- SnNb$_{2}$O$_{6}$ (R3): PBEsol unit cell volume (hexagonal axes) 1098 Å³, number of formula units Z 9
- CdHgSe$_{2}$ (R3m): PBE unit-cell volume (hexagonal axes, 12 atoms) 362.4 Å³
- LuYAl2O6 (I-42m): SevenNet-0+D3(BJ) (machine-learned potential) unit cell volume 199.1 Å³, number of atoms in the cell 20, volume per atom 9.953 Å³
- Y2ScGaN4 (R-3m): r2SCAN volume of the unit cell (hexagonal axes, 24 atoms) 299.4 Å³, volume per atom 12.48 Å³
- Ba$_{4}$Ca$_{3}$ (I4/mmm): r2SCAN unit cell volume (14 atoms) 793.0 Å³
- Re4S5Se3 (Pm): PBE+D3(BJ) cell volume V 217.8 Å³, number of atoms in the cell 12
- RhH (Fm-3m): r2SCAN volume of the unit cell (8 atoms) 65.28 Å³
- Cs3NdPm2Te6 (C2/m): r2SCAN+rVV10 unit-cell volume 978.0 Å³, number of formula units Z 2